DFT results

Task: estimate the DFT-r2SCAN result for La₅Pd₂Ge₅ (C2/m, No. 12).
Answer: ρλ product along the least favorable axis 45.7 ×10⁻¹⁶ Ω m²

Task: estimate the DFT-r2SCAN result for the (114) facet of HfNi₁₂Ga₃ (P4/mmm, No. 123).
Answer: surface energy per unit area 2.0 J/m2

Q: What does DFT-r2SCAN give for FeAgSn₄ (I4/mcm, No. 140)?
A: The Fe-site V_zz is 4.34 ×10²¹ V/m², the EFG asymmetry parameter η at the Fe site is 0.00, the Ag-site V_zz is -4.65 ×10²¹ V/m², the EFG asymmetry parameter η at the Ag site is 0.00, the Sn-site V_zz is 8.85 ×10²¹ V/m² and the EFG asymmetry parameter η at the Sn site is 0.60.

Task: estimate the DFT-r2SCAN result for Pr₂SiO₄(CN₂) (P1̄, No. 2).
Answer: heat capacity per unit mass at constant volume and 298 K 0.417 J/(g K)

Q: What does DFT-r2SCAN give for NbPt (P4/nmm, No. 129) (in the WPt lattice)?
A: The electron-phonon resistivity at 300 K is 11 μΩ·cm.

Task: estimate the DFT-r2SCAN result for the (0001) surface of Zr5Sb3P (P63/mcm) (ending in Zr2P over Zr3Sb3).
Answer: vacuum work function 3.1 eV

Q: What does GW (G₀W₀@r²SCAN) give for MgMnSe₂ (P4̄m2, No. 115)?
A: The calculated direct gap E_g^dir is 3.90 eV, the calculated E_g (with SOC) is 3.79 eV, the quasiparticle renormalization factor Z at the VBM is 0.75 and the Z factor at the conduction band edge is 0.80.

Q: What does DFT-r2SCAN give for Ti₆C₃ON₂ (C2/m, No. 12)?
A: The unscreened intraband plasma energy is 4.72 eV, the unscreened plasma energy (minimum over polarisation directions) is 4.07 eV, the first (lowest) plasmon energy is 12.14 eV, the fraction of incident sunlight absorbed by an opaque specimen is 44 %, the visible light transmittance of a 10 nm film is 53 % and the hyperbolic spectral bandwidth Δ(ħω) is 0.00 eV.